Calculated properties

DFT-r2SCAN gives double perovskite Sr2InSbO6 an elastic constant (C46) of 1.6 GPa.
DFT-r2SCAN predicts that hexagonal Sm8CoGa3 (P63mc, #186) has an elastic constant (C11) of 82.1 GPa, an elastic constant (C12) of 48.8 GPa, an elastic constant (C13) of 38.9 GPa, an elastic constant (C33) of 57.4 GPa and an elastic constant (C44) of 37.0 GPa.
DFT-r2SCAN gives hexagonal LaNi2Pt3 (P6/mmm, #191) an elastic constant (C11) of 268 GPa, an elastic constant (C13) of 117 GPa, an elastic constant (C33) of 309 GPa and an elastic constant (C44) of 77.2 GPa.
DFT-r2SCAN predicts that trigonal Ca3Mn2Cu2Sb4 (P-3m1, #164) has an elastic constant (C11) of 115 GPa, an elastic constant (C12) of 38.1 GPa, an elastic constant (C13) of 26.1 GPa, an elastic constant (C33) of 76.7 GPa, an elastic constant (C44) of 30.2 GPa and an elastic constant (C14) of 3.8 GPa.
r²SCAN+U gives monoclinic Ca2TiWO6 (P21/c, #14) an elastic constant (C46) of -2.8 GPa.
r²SCAN+U predicts that monoclinic CaV2O4 (P21/c, #14) has an elastic constant (C46) of -3.1 GPa.
r²SCAN+U predicts that double perovskite Ca2FeIrO6 has an elastic constant (C46) of -5.0 GPa.
DFT-r2SCAN predicts that LuGe2 (Cmcm) has an elastic constant (C11) of 148 GPa, an elastic constant (C12) of 61.8 GPa, an elastic constant (C13) of 56.2 GPa, an elastic constant (C22) of 91.1 GPa, an elastic constant (C23) of 53.6 GPa and an elastic constant (C33) of 178 GPa.
r²SCAN+rVV10 predicts that triclinic K2AgPS4 (P-1, #2) has an elastic constant (C24) of -2.1 GPa, an elastic constant (C25) of -2.5 GPa, an elastic constant (C26) of -6.4 GPa, an elastic constant (C34) of -0.1 GPa, an elastic constant (C35) of -4.8 GPa and an elastic constant (C36) of 3.6 GPa.
DFT-r2SCAN gives SrAlF5 (P21/c) an elastic constant (C11) of 139 GPa, an elastic constant (C12) of 37.6 GPa, an elastic constant (C13) of 54.4 GPa, an elastic constant (C22) of 147 GPa, an elastic constant (C23) of 33.4 GPa and an elastic constant (C33) of 119 GPa.
r²SCAN+rVV10 gives monoclinic CrSnSe3 (P21/m, #11) an elastic constant (C11) of 118 GPa, an elastic constant (C12) of 29.2 GPa, an elastic constant (C13) of 19.0 GPa, an elastic constant (C22) of 112 GPa, an elastic constant (C23) of 16.6 GPa and an elastic constant (C33) of 41.3 GPa.
DFT-r2SCAN gives BaBiO3 (C2/m) an elastic constant (C44) of 54.4 GPa, an elastic constant (C55) of 38.4 GPa, an elastic constant (C66) of 36.2 GPa, an elastic constant (C15) of 9.3 GPa, an elastic constant (C25) of 5.0 GPa and an elastic constant (C35) of 2.4 GPa.
DFT-r2SCAN predicts that monoclinic La3C3Cl2 (P21/c, #14) has an elastic constant (C46) of -7.9 GPa.
DFT-r2SCAN gives tetragonal Ti2Co5GaB2 (P4/mbm, #127) an elastic constant (C11) of 381 GPa, an elastic constant (C12) of 126 GPa, an elastic constant (C13) of 175 GPa, an elastic constant (C33) of 337 GPa, an elastic constant (C44) of 160 GPa and an elastic constant (C66) of 130 GPa.
r²SCAN+rVV10 gives tetragonal Ba2La4Sb3N2 (I4/mmm, #139) an elastic constant (C11) of 102 GPa, an elastic constant (C12) of 52.1 GPa, an elastic constant (C13) of 25.8 GPa, an elastic constant (C33) of 87.8 GPa, an elastic constant (C44) of 19.5 GPa and an elastic constant (C66) of 47.5 GPa.
DFT-r2SCAN predicts that tetragonal ZrMnCo2Ir2Al2 (P-4m2, #115) has an elastic constant (C11) of 334 GPa, an elastic constant (C12) of 91.3 GPa, an elastic constant (C13) of 155 GPa, an elastic constant (C33) of 284 GPa, an elastic constant (C44) of 125 GPa and an elastic constant (C66) of 67.6 GPa.
r²SCAN+U predicts that monoclinic cobalt(II) metavanadate has an elastic constant (C44) of 53.0 GPa, an elastic constant (C55) of 49.6 GPa, an elastic constant (C66) of 53.5 GPa, an elastic constant (C15) of -21.9 GPa, an elastic constant (C25) of -48.6 GPa and an elastic constant (C35) of -51.6 GPa.
r²SCAN+rVV10 predicts that orthorhombic Rb2P3 (Fmmm, #69) has an elastic constant (C11) of 32.4 GPa, an elastic constant (C12) of 17.7 GPa, an elastic constant (C13) of 9.4 GPa, an elastic constant (C22) of 37.4 GPa, an elastic constant (C23) of 11.3 GPa and an elastic constant (C33) of 30.9 GPa.
r²SCAN+rVV10 gives Y3PTe2 (P-3m1) an elastic constant (C11) of 130 GPa, an elastic constant (C12) of 35.7 GPa, an elastic constant (C13) of 55.4 GPa, an elastic constant (C33) of 107 GPa, an elastic constant (C44) of 59.6 GPa and an elastic constant (C14) of 23.4 GPa.
r²SCAN+rVV10 gives monoclinic Ba3Al2Bi4 (C2/c, #15) an elastic constant (C44) of 12.7 GPa, an elastic constant (C55) of 13.1 GPa, an elastic constant (C66) of 16.5 GPa, an elastic constant (C15) of -6.3 GPa, an elastic constant (C25) of -5.2 GPa and an elastic constant (C35) of 7.2 GPa.
r²SCAN+rVV10 predicts that triclinic C18H32Cl2N12O4Zn (P-1, #2) has an elastic constant (C11) of 20.5 GPa, an elastic constant (C12) of 8.9 GPa, an elastic constant (C13) of 12.5 GPa, an elastic constant (C22) of 14.1 GPa, an elastic constant (C23) of 12.3 GPa and an elastic constant (C33) of 20.6 GPa.
r²SCAN+U predicts that LiCeO2 (P21/c) has an elastic constant (C46) of 3.6 GPa.
DFT-r2SCAN predicts that BaSr2SnO5 (Immm) has an elastic constant (C44) of 52.0 GPa, an elastic constant (C55) of 61.2 GPa and an elastic constant (C66) of 25.8 GPa.
DFT-r2SCAN predicts that monoclinic FeNiAs (Pm, #6) has an elastic constant (C11) of 224 GPa, an elastic constant (C12) of 103 GPa, an elastic constant (C13) of 106 GPa, an elastic constant (C22) of 214 GPa, an elastic constant (C23) of 98.0 GPa and an elastic constant (C33) of 210 GPa.